Q: What does r2SCAN with HSE06 band edges give for a nitrogen-on-sulfur substitution (N_S) in orthorhombic Er2HfS5 in Pnma, no. 62 (site 8d at 0.1 0.04 0.66, in the growth that favours it most)?
A: The formation energy (charge +1, Fermi level at VBM) is 1.69 eV, the formation energy (charge 0, Fermi level at VBM) is 2.09 eV and the formation energy (charge -1, Fermi level at VBM) is 2.77 eV.

Task: estimate the r2SCAN meta-GGA result for orthorhombic LaBiO3 in Pnma, no. 62 (at 300 K).
Answer: median free path of the heat carriers 11 nm, median speed of heat-carrying phonons 1.8 km s⁻¹ and median heat-carrier lifetime 7.0 ps